Calculations on SnSi2 in Pmna, #53 with DFT (r2SCAN) yield a unit cell volume (Z = 4) of 289.6 Å³.